r2SCAN meta-GGA run on tetragonal Al5Ir [I4/mcm, tetragonal] finished: volume = 17 Å³ per atom
r2SCAN meta-GGA run on cubic InAg4Ca [F-43m, cubic] finished: volume = 20 Å³ per atom